Compound & Symmetry & Functional & Result \\
\hline
FeCo₂Pt & P4/mmm & r2SCAN-L & density of states within about 0.4 eV of the Fermi level 0.873 states/eV per atom; spin polarisation near the Fermi level -55.20 %; largest spin moment on one atom 2.851 μB \\
ScPtAl₅ & P4/mmm & r²SCAN & volume 17 Å³ per atom \\